Simulation summary

According to r2SCAN, KCuMnSe2S (Cmcm) has an abs(C_Q) for Cu of 4.01 MHz, a highest zero-field quadrupole resonance frequency of the Cu nuclei of 2.09 MHz, a V_zz(Mn) of 1.94 ×10²¹ V/m², a η_Q(Mn) of 0.03, an abs(C_Q) for Mn of 15.5 MHz and a highest zero-field quadrupole resonance frequency of the Mn nuclei of 4.64 MHz.
According to r2SCAN, tantalum nickel phosphide (TaNi4P2) (P42/mnm) has an abs(C_Q) for Ni of 15.7 MHz, a highest zero-field quadrupole resonance frequency of the Ni nuclei of 8.30 MHz, a V_zz(P) of 0.89 ×10²¹ V/m² and a η_Q(P) of 0.02.
At the r2SCAN+rVV10 level, RuIBr2 (Amm2) shows an abs(C_Q) for I of 1149 MHz and a highest zero-field quadrupole resonance frequency of the I nuclei of 344 MHz.
At the r2SCAN level, Y3Pd2Zn (P4/mmm) shows an abs(C_Q) for Zn of 5.45 MHz and a highest zero-field quadrupole resonance frequency of the Zn nuclei of 1.63 MHz.
At the r2SCAN level, calcium iridium platinum germanide (CaIrPtGe2) (I-4m2) shows an abs(C_Q) for Ge of 15.9 MHz and a highest zero-field quadrupole resonance frequency of the Ge nuclei of 2.62 MHz.
At the r2SCAN level, ZnTiAs2O6 (Cm) shows an abs(C_Q) for Ti of 27.8 MHz and a highest zero-field quadrupole resonance frequency of the Ti nuclei of 5.64 MHz.
At the r2SCAN level, magnesium zirconium sulfide (MgZrS3) (P21/m) shows an abs(C_Q) for Zr of 12.0 MHz and a highest zero-field quadrupole resonance frequency of the Zr nuclei of 3.58 MHz.
At the r2SCAN level, BiPdSbO6 (P312) shows an abs(C_Q) for Sb of 77.0 MHz, a highest zero-field quadrupole resonance frequency of the Sb nuclei of 23.1 MHz, a V_zz(O) of -12.7 ×10²¹ V/m², a η_Q(O) of 0.39, an abs(C_Q) for O of 7.86 MHz and a highest zero-field quadrupole resonance frequency of the O nuclei of 2.29 MHz.
At the r2SCAN+rVV10 level, KSbP2Se6 (P21) shows an abs(C_Q) for Sb of 167 MHz and a highest zero-field quadrupole resonance frequency of the Sb nuclei of 49.8 MHz.
At the r2SCAN+rVV10 level, Rb2NaAsBr6 (P21/c) shows an abs(C_Q) for Na of 0.233 MHz, a highest zero-field quadrupole resonance frequency of the Na nuclei of 0.126 MHz, a V_zz(As) of 0.33 ×10²¹ V/m², a η_Q(As) of 0.73, an abs(C_Q) for As of 2.52 MHz and a highest zero-field quadrupole resonance frequency of the As nuclei of 1.37 MHz.
At the r2SCAN+rVV10 level, ZnPt(NH3)4(C2O4)2·4H2O (Immm) shows an abs(C_Q) for Zn of 9.62 MHz, a highest zero-field quadrupole resonance frequency of the Zn nuclei of 2.87 MHz, a V_zz(C) of 3.72 ×10²¹ V/m² and a η_Q(C) of 0.32.
According to r2SCAN, NaMgGa(SO4)3 (R3c) has an abs(C_Q) for Mg of 0.917 MHz, a highest zero-field quadrupole resonance frequency of the Mg nuclei of 0.275 MHz, a V_zz(Ga) of -0.067 ×10²¹ V/m², a η_Q(Ga) of 0.00, an abs(C_Q) for Ga of 0.277 MHz and a highest zero-field quadrupole resonance frequency of the Ga nuclei of 0.139 MHz.